First-principles data

Calculations on Lu2NiTiO6 (R-3, No. 148) with HSE yield a calculated minimum direct band gap of 4.49 eV.
Calculations on Na3LiH4 (Cmmm, No. 65) with r²SCAN yield a mean net atomic charge of Na from Bader analysis of 0.82 e, a mean net atomic charge of Li from Bader analysis of 0.90 e and a mean net atomic charge of H from Bader analysis of -0.84 e.
Calculations on antisite silicon on the sulfur sublattice (Si_{S}) in Ag2BeSiS4 (I-4, No. 82) with r2SCAN with HSE06 band edges (remark: further charges may be stable) yield an emission FWHM at room temperature for hole capture in charge state -1 of 0.28 eV.
With r²SCAN, we obtain for ScHfRu2 (P4/mmm, No. 123) a PDOS(EF) of scandium 3d orbitals per eV per atom of Sc of 0.31, a PDOS(EF) of hafnium 5d orbitals per eV per atom of Hf of 0.34 and a PDOS(EF) of ruthenium 4d orbitals per eV per atom of Ru of 0.26.
Calculations on CuAl2AsSe2 (I-4m2, No. 119) with r2SCAN shifted to the HSE06 gap yield a calculated optical absorption onset relative to Eg of 0.12 eV, a photon energy hν at the 10 per micron onset of direct absorption of 3.38 eV, a linear absorption coefficient (direct transitions, 589 nm) of 1.3 per μm and an ideal solar cell efficiency for a 0.5 μm thick absorber with direct absorption only of 19.9 %.
Calculations on GaAl4 (I4/mmm, No. 139) with G0W0 from r2SCAN yield a G0W0 quasiparticle lifetime of electrons 2 eV above the Fermi level of 14.7 fs, an electron IMFP at 2 eV (G0W0) of 22.9 nm, an electron IMFP at 5 eV (G0W0) of 4.7 nm, a hot-hole lifetime at 2 eV (G0W0) of 12.0 fs and a G0W0 hole inelastic mean free path at 2 eV of 17.1 nm.
With r²SCAN, we obtain for Sr2MgZn4Si3 (P-4m2, No. 115) a R(450 nm) of 52 %, a R(550 nm) of 50 %, a R(633 nm) of 51 % and a R(650 nm) of 50 %.
With r²SCAN, we obtain for Bi14MoO24 (I4/m, No. 87) a mean net atomic charge of Bi from Bader analysis of 1.93 e, a mean net atomic charge of Mo from Bader analysis of 2.47 e and a mean net atomic charge of O from Bader analysis of -1.23 e.
Calculations on BaSi3In (Fmm2) with WC yield a DOS near EF (about ±0.4 eV) of 0.347 states/eV per atom.
With r²SCAN, we obtain for α-pentatantalum trisilicide (I4/mcm, No. 140) a combined compliance S11 + S12 (0 K) of 2.26 1/TPa, a s13(0 K) of -0.84 1/TPa and a s33(0 K) of 3.23 1/TPa.
Calculations on U3Ga5 (Cmcm) with r²SCAN yield a magnitude of ms(U) with SOC of 2.26 μB.
Calculations on Co(ClO4)2 (cobalt perchlorate) (R-3, No. 148) with HSE yield a calculated energy band gap of an isolated layer of 4.93 eV.